Computed values

compound & symmetry & functional & result \\
\hline
monoclinic TiSn2Se6 & C2/m & rVV10 & cell volume (18 atoms) 462.4 Å³ \\
hexagonal YNiAs & P-62m & DFT (r2SCAN) & cell volume (9 atoms) 158.0 Å³ \\
monoclinic Mo3Al2Si4 & C2 & DFT-PBEsol & cell volume (18 atoms) 248.0 Å³; volume per atom 13.78 Å³ \\
Hg2TiTe4 & I-4 & r2SCAN+rVV10 & cell volume 466.6 Å³; number of formula units Z 2 \\
monoclinic Ag2NiSn & Pm & MACE-MPA-0 (machine-learned potential) & cell volume 139.8 Å³; number of atoms in the cell 8; volume per atom 17.47 Å³ \\
monoclinic SrMg3Cu & P2_1/m & MACE-MPA-0 (machine-learned potential) & cell volume (10 atoms) 253.1 Å³; volume per atom 25.31 Å³ \\
orthorhombic LaZrNi10 & Pmmm & DFT (r2SCAN) & cell volume 158.9 Å³; number of formula units Z 1 \\
orthorhombic C4H11NO2Te & Pmn2_1 & rVV10 & cell volume (38 atoms) 348.3 Å³ \\
clinopyroxene CaCoSi2O6 & - & r2SCAN+U & cell volume (40 atoms) 445.2 Å³; volume per atom 11.13 Å³ \\
tetragonal manganese metavanadate & P4_2/mnm & r2SCANh & cell volume (Z = 2) 171.2 Å³ \\
monoclinic LiLu2RuO6 & P2_1/c & PET-OMat-S (machine-learned potential) & cell volume (20 atoms) 220.6 Å³ \\
fluorite-type PtSn2 & - & PET-OMAD-S (machine-learned potential) & cell volume (Z = 4) 268.2 Å³ \\
cubic Po3Se & Im-3m & DFT-PBEsol & cell volume (Z = 2) 258.8 Å³ \\
tetragonal CaHg2Zn2Se5 & I-4m2 & rVV10 & cell volume 574.0 Å³; number of atoms in the cell 20 \\
tetragonal Ru5Ni & P4/mmm & DFT (r2SCAN) & cell volume (6 atoms) 78.54 Å³; volume per atom 13.09 Å³ \\
Nb3CN2 & Immm & PET-OMat-S (machine-learned potential) & cell volume 135.2 Å³; number of formula units Z 2 \\